| formula | symmetry | functional | result |
|---|---|---|---|
| lithium barium iridium chloride Li2BaIrCl8 | P-1, #2 | r²SCAN+rVV10 shifted to the HSE06 gap | onset of direct absorption at 10 per μm 1.56 eV; efficiency of an ideal solar cell 0.5 μm thick by direct absorption 30.7 % |
| Na(BF4)2 | C2/m, #12 | r²SCAN+rVV10 shifted to the HSE06 gap | onset of direct absorption at 10 per μm 3.10 eV; direct absorption at 589 nm 0.00 per μm; efficiency of an ideal solar cell 0.5 μm thick by direct absorption 5.3 % |
| sodium radium iridium hydride NaRaIrH6 | F-43m, #216 | r²SCAN shifted to the HSE06 gap + SOC | onset of direct absorption at 10 per μm 5.41 eV; direct absorption at 589 nm 0.00 per μm; efficiency of an ideal solar cell 0.5 μm thick by direct absorption 0.0 % |
| bixbyite thulia | - | r²SCAN shifted to the HSE06 gap | onset of direct absorption at 10 per μm 6.65 eV; direct absorption at 589 nm 0.00 per μm; efficiency of an ideal solar cell 0.5 μm thick by direct absorption 0.0 % |
| NaMgF3 | Pm-3m | r²SCAN shifted to the HSE06 gap | onset of direct absorption at 10 per μm 9.20 eV; direct absorption at 589 nm 0.00 per μm; efficiency of an ideal solar cell 0.5 μm thick by direct absorption 0.0 % |
| potassium lead iodide K6PbI8 | Fm-3m, #225 | r²SCAN shifted to the HSE06 gap + SOC | onset of direct absorption at 10 per μm 3.59 eV; direct absorption at 589 nm 0.00 per μm; efficiency of an ideal solar cell 0.5 μm thick by direct absorption 0.9 % |
| cesium silver cobalt chloride CsAgCo2Cl8 | P1, #1 | r²SCAN+U+rVV10 shifted to the HSE06 gap | onset of direct absorption at 10 per μm 1.72 eV; efficiency of an ideal solar cell 0.5 μm thick by direct absorption 28.5 % |
| Rb2KAlCl6 | Fm-3m | r²SCAN+rVV10 shifted to the HSE06 gap | onset of direct absorption at 10 per μm 7.34 eV; direct absorption at 589 nm 0.00 per μm; efficiency of an ideal solar cell 0.5 μm thick by direct absorption 0.0 % |
| AuSe2O5 | C2/c, #15 | r²SCAN+rVV10 shifted to the HSE06 gap | onset of direct absorption at 10 per μm 2.04 eV; efficiency of an ideal solar cell 0.5 μm thick by direct absorption 17.5 % |
| Cs2LiIr(CN)6 | Fm-3m, #225 | r²SCAN shifted to the HSE06 gap + SOC | onset of direct absorption at 10 per μm 6.87 eV; direct absorption at 589 nm 0.00 per μm; efficiency of an ideal solar cell 0.5 μm thick by direct absorption 0.0 % |
| potassium calcium chloride | Pm-3m, #221 | r²SCAN+rVV10 shifted to the HSE06 gap | onset of direct absorption at 10 per μm 7.25 eV; direct absorption at 589 nm 0.00 per μm; efficiency of an ideal solar cell 0.5 μm thick by direct absorption 0.0 % |
| double perovskite Ca2TiSiO6 | - | r²SCAN shifted to the HSE06 gap | onset of direct absorption at 10 per μm 4.83 eV; direct absorption at 589 nm 0.00 per μm; efficiency of an ideal solar cell 0.5 μm thick by direct absorption 0.0 % |
| lithium iridium lead hydride LiIrPbH6 | F-43m, #216 | r²SCAN shifted to the HSE06 gap | onset of direct absorption at 10 per μm 4.50 eV; direct absorption at 589 nm 0.00 per μm; efficiency of an ideal solar cell 0.5 μm thick by direct absorption 5.8 % |
| Cs2PdBr2F4 | I4/mmm, #139 | r²SCAN+rVV10 shifted to the HSE06 gap | onset of direct absorption at 10 per μm 2.07 eV; efficiency of an ideal solar cell 0.5 μm thick by direct absorption 20.6 % |